Calculated properties

Mg6Cu16Si7-type Ni16Zr6Ge7 by r²SCAN => n(Ge 4p) per atom summed over filled states 3.3, mean energy of the filled germanium 4p states measured from the Fermi level -4.33 eV
C13H6S12 (P-1) by r2SCAN+rVV10 => n(C 2p) per atom summed over filled states 3.0, n(H 1s) per atom summed over filled states 0.6, hydrogen 1s band centre (filled states only, valence band top at zero) -7.29 eV, n(S 3p) per atom summed over filled states 3.9, sulfur 3p band centre (filled states only, valence band top at zero) -5.42 eV
RbNI (P21/c) by r2SCAN+rVV10 => n(Rb 4p) per atom summed over filled states 6.0, rubidium 4p band centre (filled states only, valence band top at zero) -9.50 eV, n(N 2p) per atom summed over filled states 3.0, nitrogen 2p band centre (filled states only, valence band top at zero) -6.35 eV, n(I 5p) per atom summed over filled states 5.8, iodine 5p band centre (filled states only, valence band top at zero) -0.36 eV
Cu2Bi2O2TeS (P4mm, No. 99) by r²SCAN => n(Bi 6s) per atom summed over filled states 1.8, bismuth 6s band centre (filled states only, valence band top at zero) -10.62 eV, n(Bi 6p) per atom summed over filled states 1.6, bismuth 6p band centre (filled states only, valence band top at zero) -5.31 eV, n(Cu 3d) per atom summed over filled states 9.8, copper 3d band centre (filled states only, valence band top at zero) -2.38 eV
C10H8Br2CuI2N2 (C2/c, No. 15) by r2SCAN+rVV10 => n(N 2p) per atom summed over filled states 3.6, nitrogen 2p band centre (filled states only, valence band top at zero) -6.00 eV, n(H 1s) per atom summed over filled states 0.7, hydrogen 1s band centre (filled states only, valence band top at zero) -6.60 eV, n(Cu 3d) per atom summed over filled states 9.4, copper 3d band centre (filled states only, valence band top at zero) -2.61 eV
Ga2PtLa5 (Pbam, No. 55) by r²SCAN => n(Ga 4s) per atom summed over filled states 1.2, mean energy of the filled gallium 4s states measured from the Fermi level -5.64 eV, n(Ga 4p) per atom summed over filled states 2.2, mean energy of the filled gallium 4p states measured from the Fermi level -1.04 eV
GaY6Te3S2 (C2/m, No. 12) by r2SCAN+rVV10 => n(Te 5s) per atom summed over filled states 1.6, mean energy of the filled tellurium 5s states measured from the Fermi level -12.50 eV, n(Te 5p) per atom summed over filled states 4.5, mean energy of the filled tellurium 5p states measured from the Fermi level -4.10 eV, n(S 3p) per atom summed over filled states 4.7, mean energy of the filled sulfur 3p states measured from the Fermi level -5.33 eV
Pd14CrMg (P4/mmm, No. 123) by r²SCAN => n(Cr 3d) per atom summed over filled states 4.8, mean energy of the filled chromium 3d states measured from the Fermi level -1.91 eV, n(Pd 4d) per atom summed over filled states 9.3, mean energy of the filled palladium 4d states measured from the Fermi level -2.58 eV
Fe9V2La (R-3m, No. 166) by r²SCAN => n(La 5d) per atom summed over filled states 2.8, mean energy of the filled lanthanum 5d states measured from the Fermi level -2.73 eV, n(La 4f) per atom summed over filled states 0.3, mean energy of the filled lanthanum 4f states measured from the Fermi level -1.71 eV, n(V 3d) per atom summed over filled states 3.8, mean energy of the filled vanadium 3d states measured from the Fermi level -1.93 eV
Ni6GeS2 (I4mm, No. 107) by r²SCAN => n(Ni 3d) per atom summed over filled states 8.9, mean energy of the filled nickel 3d states measured from the Fermi level -2.22 eV, n(Ge 4s) per atom summed over filled states 1.5, mean energy of the filled germanium 4s states measured from the Fermi level -10.36 eV, n(Ge 4p) per atom summed over filled states 3.1, mean energy of the filled germanium 4p states measured from the Fermi level -5.19 eV
Al5Ni4Nb (P4/mmm, No. 123) by r²SCAN => n(Nb 4d) per atom summed over filled states 4.4, mean energy of the filled niobium 4d states measured from the Fermi level -2.30 eV, n(Ni 3d) per atom summed over filled states 9.0, mean energy of the filled nickel 3d states measured from the Fermi level -2.41 eV, n(Al 3p) per atom summed over filled states 2.3, mean energy of the filled aluminum 3p states measured from the Fermi level -4.36 eV
Sr2BaCs3Cl9 (P-3m1, No. 164) by r2SCAN+rVV10 => n(Cs 5p) per atom summed over filled states 6.0, cesium 5p band centre (filled states only, valence band top at zero) -6.21 eV, n(Ba 5p) per atom summed over filled states 6.0, barium 5p band centre (filled states only, valence band top at zero) -9.87 eV, n(Cl 3p) per atom summed over filled states 5.8, chlorine 3p band centre (filled states only, valence band top at zero) -0.72 eV